K2Mn3S4 (#12) / r2SCAN meta-GGA / net magnetic moment per formula unit: 0.00 μB
GdRhH3 (#221) / r2SCAN meta-GGA / net magnetic moment: 7.5 μB per formula unit
Li4NiFeO6 (C2) / r2SCAN+U / net magnetic moment per formula unit: 0.00 μB
MnRu (#74) / BEEF-vdW (remark: another spin order may be lower) / net moment: 3.37 μB per formula unit
Hf2Fe3Si4 (#64) / r2SCAN meta-GGA / magnetic moment: 3.98 μB/formula unit
Ca3CoGe2O8 (C2/c) / r2SCAN meta-GGA / magnetic moment: 0.00 μB/formula unit
Ti6Ga2O (#225) / r2SCAN meta-GGA / net magnetic moment per formula unit: 0.00 μB
Sc2MnCuGa4 (Amm2) / DFT-LDA (remark: other calculations of this phase find no net moment) / magnetic moment: 2.23 μB/formula unit
Ta2CSe (#164) / r2SCAN meta-GGA / total magnetic moment: 0.00 μB per formula unit
La2Pt3Si (Pmm2) / r2SCAN meta-GGA / net magnetic moment: 0.00 μB/formula unit
MgCoZn8O10 (#156) / PBE+U (remark: another spin order may be lower) / net moment per formula unit: 3.0 μB
ilmenite-type NiMnO3 / PBE+U / magnetic moment per formula unit: 1.0 μB